Simulation summary

1. NbVB$_{2}$ (space group Pm): r2SCAN meta-GGA cell volume V 41.08 Å³, number of formula units Z 1
2. CuZn$_{4}$AsTe$_{3}$ (space group P6$_{3}$mc): HSE06+D3 cell volume V (18 atoms) 433.1 Å³
3. Li$_{4}$AuI$_{5}$ (space group R3m): r²SCAN+rVV10 cell volume V (hexagonal axes) 967.8 Å³, number of atoms in the cell 30
4. MnAs$_{8}$Te (space group Cmc2$_{1}$): r2SCAN meta-GGA cell volume V (40 atoms) 1022 Å³, volume per atom 25.55 Å³
5. ZrSeS4 (space group P2/m): r²SCAN+D3(BJ) cell volume V (6 atoms) 132.9 Å³, volume per atom 22.15 Å³
6. Zr$_{2}$RuSi$_{2}$ (space group Immm): BEEF-vdW cell volume V 168.5 Å³, number of atoms in the cell 10, volume per atom 16.85 Å³
7. Li$_{13}$Ta$_{4}$O$_{16}$F (space group I4/m): r²SCAN+rVV10 cell volume V 596.4 Å³, number of atoms in the cell 68, volume per atom 8.770 Å³
8. ZrSn2S6 (space group P-3m1): r2SCAN meta-GGA cell volume V (9 atoms) 218.2 Å³